DFT results

Mo$_3$TiCN$_3$ in No. 156; LDA; volume of the unit cell (Z = 1) 77.73 Å³
Al$_3$GaV$_6$Ta$_2$Ti$_2$C$_6$ in No. 187; r²SCAN; volume of the unit cell 240.6 Å³; number of atoms in the cell 20
Ga$_2$ScYN$_4$ in No. 8; r²SCAN; volume of the unit cell (16 atoms) 186.0 Å³
LiFe6Ge6 in P6/mmm; r²SCAN; volume of the unit cell 176.7 Å³; number of atoms in the cell 13
Ga$_4$Ir$_5$Ru in No. 123; GGA-PBEsol; volume of the unit cell (Z = 1) 138.0 Å³; volume per atom 13.80 Å³
ZnNi$_2$Mn in No. 225; CHGNet 0.3.0 (machine-learned potential); volume of the unit cell 192.4 Å³; number of atoms in the cell 16
BGa$_3$Al$_4$N$_8$ in No. 156; LDA; volume of the unit cell 163.7 Å³; number of formula units Z 1
C$_6$H$_4$BClF$_3$NO$_2$ in No. 15; r²SCAN+rVV10; volume of the unit cell 1626 Å³; number of atoms in the cell 144
V$_4$Ta$_2$O$_9$ in No. 150; r²SCAN+U; volume of the unit cell 334.2 Å³; number of formula units Z 2
Fe$_4$Li$_4$S$_4$Te$_3$Se in No. 156; SevenNet-0 (machine-learned potential); volume of the unit cell 332.3 Å³; number of atoms in the cell 16
PbZn$_2$SiN$_4$ in No. 6; SG4; volume of the unit cell 100.0 Å³; number of atoms in the cell 8
Ti$_3$Nb in No. 139; OFR2; volume of the unit cell (Z = 2) 137.6 Å³
cesium tetraperoxotungstate (Cs$_2$W(O$_2$)$_4$) in No. 14; r²SCANh; volume of the unit cell (44 atoms) 798.6 Å³
cristobalite-type boron arsenate; PET-OMat-S (machine-learned potential); volume of the unit cell (Z = 2) 144.4 Å³
YInGa2O6 in P-3m1; GGA-PBE; volume of the unit cell (Z = 1) 124.7 Å³
IrTcHf$_2$ in No. 225; r²SCAN; volume of the unit cell (16 atoms) 274.4 Å³
H$_3$SBr in No. 160; rev-vdW-DF2; volume of the unit cell (hexagonal axes) 225.5 Å³; number of atoms in the cell 15
PtTaZr in No. 129; EAM (force field) (remark: doubtful: it relaxed to a cell whose proportions differ from the given one's by over 8%); volume of the unit cell (6 atoms) 115.3 Å³
Zn$_2$HgCdSe$_4$ in No. 111; PET-MAD-S 1.6 (machine-learned potential); volume of the unit cell (8 atoms) 206.5 Å³; volume per atom 25.82 Å³
SnHfSrBaO$_6$ in No. 82; GGA-PBE; volume of the unit cell 288.8 Å³; number of formula units Z 2
Sc$_2$Cl$_3$Br$_3$ in No. 146; LDA; volume of the unit cell (hexagonal axes) 618.2 Å³; number of formula units Z 3
SnZnNi$_2$La$_4$ in No. 140; r²SCAN; volume of the unit cell (32 atoms) 856.0 Å³
HfCeGeO$_6$ in No. 149; r²SCAN; volume of the unit cell 113.2 Å³; number of atoms in the cell 9
cubic cesium lead bromide; GGA-PBE; volume of the unit cell (Z = 1) 216.2 Å³; volume per atom 43.24 Å³